Calculated properties

Calculations on Y3PSb2 (I4/mmm) with PET-OMAD-S (machine-learned potential) yield a volume of the conventional unit cell (12 atoms) of 316.7 Å³.

Calculations on LiLuTe2 (R-3m, #166) with GGA-PBEsol yield a volume of the conventional unit cell (hexagonal axes, 12 atoms) of 318.5 Å³.

With LDA, we obtain for Pt2Al (P6_3/mmc, #194) a volume of the conventional unit cell (Z = 2) of 86.33 Å³ and a volume per atom of 14.39 Å³.

With PET-OMAD-S (machine-learned potential), we obtain for CsRbNbVN4 (F-43m, #216) a volume of the conventional unit cell (Z = 4) of 625.4 Å³.